Calculated properties

[CHGNet 0.3.0 (machine-learned potential)] γ′-Pt3Al, (110) biaxial strain, ε = -0.8%: lowest q = 0 optical phonon frequency ν_opt (minus sign if imaginary) = 46.16 cm-1
[PET-MAD-S 1.6 (machine-learned potential)] GeSi5C5Sn [P3m1], 20 GPa: lowest q = 0 optical phonon frequency ν_opt (minus sign if imaginary) = 69.14 cm-1
[DFT-PBEsol] Ga2In3As3Sb2 [Imm2]: lowest q = 0 optical phonon frequency ν_opt (minus sign if imaginary) = 29.89 cm-1
[PET-OMat-S (machine-learned potential)] In4P2AsSb [P3m1]: lowest q = 0 optical phonon frequency ν_opt (minus sign if imaginary) = 28.55 cm-1, directionally averaged lattice thermal conductivity κL at 300 K = 7.036 W/m-K, lattice thermal conductivity perpendicular to the c axis at 300 K = 7.755 W/m-K, c-axis phonon thermal conductivity κph at T = 300 K = 5.599 W/m-K, direction-averaged lattice contribution to the thermal conductivity at 300 K with every element isotopically pure = 7.051 W/m-K
[PET-OMat-S (machine-learned potential)] Fe8Co2AlSn [I4/mmm]: lowest q = 0 optical phonon frequency ν_opt (minus sign if imaginary) = 116.7 cm-1
[DFT-r2SCAN] Sn2SiGe3 [Cm]: lowest q = 0 optical phonon frequency ν_opt (minus sign if imaginary) = 65.66 cm-1, directionally averaged lattice thermal conductivity κL at 300 K = 25.18 W/m-K, direction-averaged lattice contribution to the thermal conductivity at 300 K with every element isotopically pure = 27.75 W/m-K
[DFT-PBEsol] ScTiN [P3m1]: lowest q = 0 optical phonon frequency ν_opt (minus sign if imaginary) = 228.7 cm-1
[DFT-PBEsol] AlBiO3 [C2/m], (001) biaxial strain, ε = +2%: lowest q = 0 optical phonon frequency ν_opt (minus sign if imaginary) = 66.34 cm-1
[PET-OMAD-S (machine-learned potential)] WSe3 [Pm-3m], (001) biaxial strain, ε = +0.8%: lowest q = 0 optical phonon frequency ν_opt (minus sign if imaginary) = -46.56 cm-1
[HSE12] AgAlSiSe4 [I-4]: lowest q = 0 optical phonon frequency ν_opt (minus sign if imaginary) = 51.48 cm-1
[SevenNet-0 (machine-learned potential)] ZrMnCoGe [F-43m], biaxially strained by +3% in the (001) plane, cell otherwise fixed: lowest q = 0 optical phonon frequency ν_opt (minus sign if imaginary) = 58.29 cm-1
[DFT-PBEsol] Cd3SbClI2 [Pm]: lowest q = 0 optical phonon frequency ν_opt (minus sign if imaginary) = 22.60 cm-1